First-principles data

We ran DFT (r2SCAN) on La2Rh4Ga3Ge (P-4m2) and found that its lanthanum 5d density of states at the Fermi energy per eV per lanthanum atom is 0.62, its lanthanum 4f density of states at the Fermi energy per eV per lanthanum atom is 0.090, its rhodium 4d density of states at the Fermi energy per eV per rhodium atom is 0.45, its gallium 4s density of states at the Fermi energy per eV per gallium atom is 0.044, its gallium 4p density of states at the Fermi energy per eV per gallium atom is 0.36 and its germanium 4s density of states at the Fermi energy per eV per germanium atom is 0.034.

We ran DFT (r2SCAN) on Ni3MnY2P4 (No. 115) and found that its yttrium 4d density of states at the Fermi energy per eV per yttrium atom is 0.19, its manganese 3d density of states at the Fermi energy per eV per manganese atom is 0.55, its nickel 3d density of states at the Fermi energy per eV per nickel atom is 0.40 and its phosphorus 3p density of states at the Fermi energy per eV per phosphorus atom is 0.19.

We ran DFT (r2SCAN) on Ni4YP3 (No. 123) and found that its yttrium 4d density of states at the Fermi energy per eV per yttrium atom is 0.51, its nickel 3d density of states at the Fermi energy per eV per nickel atom is 0.67 and its phosphorus 3p density of states at the Fermi energy per eV per phosphorus atom is 0.30.

When Al2Cu5Mg (No. 123) is calculated with DFT (r2SCAN), the copper 3d density of states at the Fermi energy per eV per copper atom is 0.079 and the aluminum 3p density of states at the Fermi energy per eV per aluminum atom is 0.40.

We ran DFT (r2SCAN) on TlCdZrMg (No. 47) and found that its zirconium 4d density of states at the Fermi energy per eV per zirconium atom is 1.12, its cadmium 4d density of states at the Fermi energy per eV per cadmium atom is 0.011, its thallium 6s density of states at the Fermi energy per eV per thallium atom is 0.004 and its thallium 6p density of states at the Fermi energy per eV per thallium atom is 0.16.

We ran DFT (r2SCAN) on Al12Mn5Eu2 (No. 166) and found that its europium 5d density of states at the Fermi energy per eV per europium atom is 0.44, its europium 4f density of states at the Fermi energy per eV per europium atom is 0.38, its manganese 3d density of states at the Fermi energy per eV per manganese atom is 0.74 and its aluminum 3p density of states at the Fermi energy per eV per aluminum atom is 0.20.

We ran DFT (r2SCAN) on AuIr3La2Sb4 (No. 115) and found that its lanthanum 5d density of states at the Fermi energy per eV per lanthanum atom is 0.50, its lanthanum 4f density of states at the Fermi energy per eV per lanthanum atom is 0.11, its iridium 5d density of states at the Fermi energy per eV per iridium atom is 0.43, its gold 5d density of states at the Fermi energy per eV per gold atom is 0.095, its antimony 5s density of states at the Fermi energy per eV per antimony atom is 0.044 and its antimony 5p density of states at the Fermi energy per eV per antimony atom is 0.24.

We ran DFT (r2SCAN) on PdCuAs (I4mm) and found that its palladium 4d density of states at the Fermi energy per eV per palladium atom is 0.28, its copper 3d density of states at the Fermi energy per eV per copper atom is 0.12, its arsenic 4s density of states at the Fermi energy per eV per arsenic atom is 0.067 and its arsenic 4p density of states at the Fermi energy per eV per arsenic atom is 0.50.

When Zr3Rh4Cu (Pmmm) is calculated with DFT (r2SCAN), the zirconium 4d density of states at the Fermi energy per eV per zirconium atom is 0.36, the rhodium 4d density of states at the Fermi energy per eV per rhodium atom is 0.25 and the copper 3d density of states at the Fermi energy per eV per copper atom is 0.052.

We ran DFT (r2SCAN) on Al7Ir2Mg3 (No. 15) and found that its iridium 5d density of states at the Fermi energy per eV per iridium atom is 0.36 and its aluminum 3p density of states at the Fermi energy per eV per aluminum atom is 0.32.

We ran DFT (r2SCAN) on InZn4Ba2Si3 (No. 115) and found that its barium 5d density of states at the Fermi energy per eV per barium atom is 0.25, its zinc 3d density of states at the Fermi energy per eV per zinc atom is 0.010, its indium 5s density of states at the Fermi energy per eV per indium atom is 0.066, its indium 5p density of states at the Fermi energy per eV per indium atom is 0.31 and its silicon 3p density of states at the Fermi energy per eV per silicon atom is 0.29.

When GaSc4SiO (No. 63) is calculated with DFT (r2SCAN), the scandium 3d density of states at the Fermi energy per eV per scandium atom is 0.88, the gallium 4s density of states at the Fermi energy per eV per gallium atom is 0.011, the gallium 4p density of states at the Fermi energy per eV per gallium atom is 0.15, the silicon 3p density of states at the Fermi energy per eV per silicon atom is 0.082 and the oxygen 2p density of states at the Fermi energy per eV per oxygen atom is 0.022.

We ran r2SCAN+rVV10 on IrRh2La6Te3 (No. 12) and found that its lanthanum 5d density of states at the Fermi energy per eV per lanthanum atom is 0.84, its lanthanum 4f density of states at the Fermi energy per eV per lanthanum atom is 0.076, its rhodium 4d density of states at the Fermi energy per eV per rhodium atom is 0.094, its iridium 5d density of states at the Fermi energy per eV per iridium atom is 0.071, its tellurium 5s density of states at the Fermi energy per eV per tellurium atom is 0.012 and its tellurium 5p density of states at the Fermi energy per eV per tellurium atom is 0.17.

We ran DFT (r2SCAN) on CoMo5Nb6 (No. 71) and found that its niobium 4d density of states at the Fermi energy per eV per niobium atom is 0.42, its molybdenum 4d density of states at the Fermi energy per eV per molybdenum atom is 0.62 and its cobalt 3d density of states at the Fermi energy per eV per cobalt atom is 0.59.

When CuPt3Y4 (No. 25) is calculated with DFT (r2SCAN), the yttrium 4d density of states at the Fermi energy per eV per yttrium atom is 0.82, the platinum 5d density of states at the Fermi energy per eV per platinum atom is 0.12 and the copper 3d density of states at the Fermi energy per eV per copper atom is 0.059.

We ran DFT (r2SCAN) on Ag2NbVS4 (P-6m2) and found that its silver 4d density of states at the Fermi energy per eV per silver atom is 0.005, its niobium 4d density of states at the Fermi energy per eV per niobium atom is 0.25, its vanadium 3d density of states at the Fermi energy per eV per vanadium atom is 0.060 and its sulfur 3p density of states at the Fermi energy per eV per sulfur atom is 0.016.

We ran DFT (r2SCAN) on Ni2Y3La2 (No. 12) and found that its lanthanum 5d density of states at the Fermi energy per eV per lanthanum atom is 1.03, its lanthanum 4f density of states at the Fermi energy per eV per lanthanum atom is 0.12, its yttrium 4d density of states at the Fermi energy per eV per yttrium atom is 0.86 and its nickel 3d density of states at the Fermi energy per eV per nickel atom is 0.27.

We ran DFT (r2SCAN) on Cr4NbSc (No. 216) and found that its scandium 3d density of states at the Fermi energy per eV per scandium atom is 0.27, its niobium 4d density of states at the Fermi energy per eV per niobium atom is 0.36 and its chromium 3d density of states at the Fermi energy per eV per chromium atom is 0.36.

We ran DFT (r2SCAN) on Pd5PtBi2 (Pbam) and found that its palladium 4d density of states at the Fermi energy per eV per palladium atom is 0.72, its platinum 5d density of states at the Fermi energy per eV per platinum atom is 0.69, its bismuth 6s density of states at the Fermi energy per eV per bismuth atom is 0.068 and its bismuth 6p density of states at the Fermi energy per eV per bismuth atom is 1.05.

When Y6C2NSe3 (No. 12) is calculated with DFT (r2SCAN), the yttrium 4d density of states at the Fermi energy per eV per yttrium atom is 0.33, the carbon 2p density of states at the Fermi energy per eV per carbon atom is 0.051, the nitrogen 2p density of states at the Fermi energy per eV per nitrogen atom is 0.032 and the selenium 4p density of states at the Fermi energy per eV per selenium atom is 0.043.

When NiY6As2 (No. 189) is calculated with DFT (r2SCAN), the yttrium 4d density of states at the Fermi energy per eV per yttrium atom is 0.62, the nickel 3d density of states at the Fermi energy per eV per nickel atom is 0.24, the arsenic 4s density of states at the Fermi energy per eV per arsenic atom is 0.009 and the arsenic 4p density of states at the Fermi energy per eV per arsenic atom is 0.079.

When Mg7Ca (No. 225) is calculated with DFT (r2SCAN), the calcium 3d density of states at the Fermi energy per eV per calcium atom is 1.07.